Simulation summary

formula & space group & system & functional & result \\
\hline
monoclinic PrSO$_5$H & P2$_1$/c & at a temperature of 300 K & r2SCAN meta-GGA & lattice heat conductivity 2.3 W/(m K); κ$_{lat}$ without phonon-isotope scattering 2.3 W/(m K); κ$_{ph}$ with boundary scattering for 100 nm grains 1.9 W/(m K); phonon thermal diffusivity D$_{ph}$ 1.0 mm²/s; C$_V$ 2.23 MJ/(m³ K) \\
monoclinic MnPSe$_3$ & C2/m & at a temperature of 600 K & r²SCAN+rVV10 & phonon thermal conductivity along the a axis 2.4 W/(m K); lattice thermal conductivity along [010] 2.2 W/(m K); lattice part of the thermal conductivity along c 0.82 W/(m K) \\